First-principles data

We ran PBE+D3(BJ) on monoclinic As1 Ga3 P1 Sb1 (Cm) and found that its unit-cell volume is 582.5 Å³ and its number of atoms in the cell is 24.
We ran DFT-LDA on MgZnO2 (Cmmm) and found that its unit-cell volume is 194.4 Å³ and its number of atoms in the cell is 16.
When Fe5Co4Ge (R-3m) is calculated with r2SCAN meta-GGA, the unit-cell volume (hexagonal axes, 30 atoms) is 342.9 Å³.
When V5O12 (Imm2) is calculated with r2SCAN meta-GGA, the unit-cell volume (34 atoms) is 393.4 Å³.
We ran DFT (PBEsol) on orthorhombic Au1 Pd1 Ti2 (Pmm2) and found that its unit-cell volume is 62.42 Å³, its number of formula units Z is 1 and its volume per atom is 15.60 Å³.
We ran r2SCAN+rVV10 on Sr3SnSe4 (R3m) and found that its unit-cell volume (hexagonal axes, 24 atoms) is 722.9 Å³.
When rhombohedral mercury(II) orthoborate (Hg3(BO3)2) (R-3c) is calculated with r2SCAN+rVV10, the unit-cell volume (hexagonal axes, Z = 6) is 877.8 Å³.
When MnCo2Ga4 (P4/mmm) is calculated with r2SCAN meta-GGA, the unit-cell volume (Z = 1) is 95.62 Å³.
When tetragonal Mn1 Ni2 Sb1 (P42/mmc) is calculated with PET-OMat-S (machine-learned potential), the unit-cell volume is 230.2 Å³ and the number of atoms in the cell is 16.
We ran PET-OMat-S (machine-learned potential) on hexagonal Al1 C2 Nb1 (P-6) and found that its unit-cell volume (Z = 3) is 141.5 Å³.
We ran r2SCAN meta-GGA on monoclinic Cs2 H8 Mg3 (C2/m) and found that its unit-cell volume (Z = 2) is 436.5 Å³.
When trigonal Pt3 S8 Sn1 (P-3m1) is calculated with r2SCAN+D3(BJ), the unit-cell volume (Z = 1) is 235.2 Å³ and the volume per atom is 19.60 Å³.